[r²SCAN] CaPb3Cl4F4 [P4mm]: CBM effective mass = 0.54 m0
[HISS] Cu2MnI4 [I-42m, tetragonal]: CBM effective mass = 0.29 m0
[GGA-PBEsol] AgZnVO4 [I-4]: CBM effective mass = 1.35 m0
[TM] Li2HfBr6 [P-31m] (remark: doubtful): CBM effective mass = 2.48 m0
[r2SCAN+U] Y2MgNiO6 [P21/c, monoclinic]: CBM effective mass = 3.40 m0
[rVV10] C4H12Br4FeP [F-43m, cubic], 1 GPa: CBM effective mass = 9.17 m0
[r²SCAN] BaEuZr2O6 [P4/mmm, tetragonal]: CBM effective mass = 0.51 m0
[r2SCAN+rVV10] Cs3GeCl7 [P4/mbm]: CBM effective mass = 2.60 m0